- alpha-silver gallate (R-3m), substitutional strontium on the silver site, in equilibrium with the phases into which the crystal would decompose: r2SCAN with HSE06 band edges (remark: further charges may be stable) defect formation energy ΔHD,q (q = +1, EF = EV) 1.67 eV, defect formation energy ΔHD,q (q = 0, EF = EV) 3.65 eV
- CuSr2O2Br (R-3m), at 300 K: r2SCAN cubic anharmonic force as a percentage of the harmonic force at classical thermal displacements 21, % of heat-carrying phonon scattering from 4ph processes 16, percentage contribution of tunneling to thermal conductivity 2
- CrF3·2H2O (P21/c): r2SCAN+U+rVV10 energy above the ground-state hull 0.0 meV atom⁻¹, mass per unit volume 2.82 g/cm3
- Ta5B2Ge (Fmmm), substitutional hafnium on the tantalum site (4-fold site), 1 in 20: HSE06 substitutional energy 1.25 eV
- Ta3N2 (P63/mcm): r2SCAN mass per unit volume 15.38 g/cm3, signed distance to the hull of all other phases (positive above) 239 meV atom⁻¹, crystal binding energy relative to isolated atoms 7.61 eV per atom, N(EF) 0.71 per eV per atom
- Zr3O3N2 (Cmcm), substitutional sulfur on the nitrogen site, in the growth that favours it most: r2SCAN with HSE06 band edges defect formation energy ΔHD,q (q = -1, EF = EV) 6.94 eV, defect formation energy ΔHD,q (q = -2, EF = EV) 11.17 eV, defect formation energy ΔHD,q (q = -3, EF = EV) 14.25 eV
- UCu4Si2 (Cmmm): r2SCAN net magnetic moment μ 0.00 Bohr magnetons per atom
- ordered SnTe0.5Se0.5 (R3m): r2SCAN+rVV10 cell volume per atom 29.4 Å3/atom
- NaK3Rb2F6 (C2): r2SCAN highest Gamma-point phonon wavenumber of the calculated cell 339.3 cm⁻¹
- Mg2PdIn (P4/mmm): r2SCAN Drude plasma frequency 7.04 eV, Fermi velocity vF (rms) 12.2 ×10⁵ m/s, bulk resistivity × electron mean free path 12.9 ×10⁻¹⁶ Ω m², ħω_p,min 7.00 eV, largest principal value of ωp 7.14 eV, ρλ along the most favorable axis 12.6 ×10⁻¹⁶ Ω m²
- L12 Pd3Y: r2SCAN average Bader charge of Y 1.74 e, average Bader charge of Pd -0.58 e
- AlMnSi (I4mm), substitutional indium on the silicon site: r2SCAN with HSE06 band edges acceptor ionization energy (-/0) 0.01 eV, (-/0) defect level below the bottom of the conduction band 2.03 eV
- NiMnSe2 (P-3m1), (10-12) surface, ending in Se over NiMn: r2SCAN WF 4.92 eV
- Zn5Cu6Ti (Cmmm): r2SCAN ρ × λ (worst axis) 27.1 ×10⁻¹⁶ Ω m²
- MnMg3N4 (Pmn21): r2SCAN magnetic polarization J 0.12 T, Fermi-level spin polarization 100 %
- Mg2Ca2GeSi (P-6m2): r2SCAN imaginary part of the dielectric constant due to interband transitions at 0.5 eV 0.30, imaginary part of the dielectric constant due to interband transitions at 0.75 eV 1.7, imaginary part of the dielectric constant due to interband transitions at 1 eV 2.5, imaginary part of the dielectric constant due to interband transitions at 1.25 eV 2.6, imaginary part of the dielectric constant due to interband transitions at 1.5 eV 6.2, imaginary part of the dielectric constant due to interband transitions at 2 eV 42
- AlB2-type erbium disilicide: r2SCANh cell volume per atom 18.4 Å3/atom
- Ag2LiNaI4 (I-4): r2SCAN+rVV10 minimum Li–I interatomic distance 2.75 Å, minimum Ag–I interatomic distance 2.83 Å, minimum Na–I interatomic distance 3.00 Å
- ZrScCuS4 (Imma), at 300 K: r2SCAN ω at 50% κph accumulation 42 cm⁻¹, ω at 90% κph accumulation 100 cm⁻¹
- HfMo2O8 (hafnium molybdate) (P-3m1), (0001) slab, O-terminated, with Mo beneath, from the bulk band edges: r2SCAN+rVV10 surface IP 9.18 eV
- Pd3LaSi (Imma): r2SCAN L* (CIELAB colour) 78, CIELAB a* -1, CIELAB b* (+ yellow, − blue) 5, C* 5
- CaRh2O4 (Pnma), at 600 K: r2SCAN median speed of heat-carrying phonons along the highest-κ direction 3.0 km/s, median relaxation time τ of the heat carriers in the direction of maximum thermal conductivity 3.3 ps
- SnZnCu2Se3S (P1): r2SCAN electric field gradient (EFG) Vzz at sulfur nuclei 9.90 ×10²¹ V/m², EFG asymmetry parameter η at the S site 0.32, S quadrupolar coupling constant CQ (absolute value) 16.6 MHz, position of the highest-frequency peak in the sulfur NQR spectrum 8.45 MHz
- a-Mg0.6Zr0.4O1.4/MoS2 monolayer insulator-semiconductor interface: dielectric-dependent PBE0 (remark: a learned potential made the glass; this method failed its lab check) theoretical gate dielectric bandgap 6.017 eV